DFT results

DFT-HSE06 run on Ba2Sr4N3H3 (C2/m), +1% biaxial strain in the (010) plane finished: longest center-to-vertex distance in the N coordination polyhedron = 2.696 Å, lattice strain Δd/d0 of the (010) planes = -0.442 %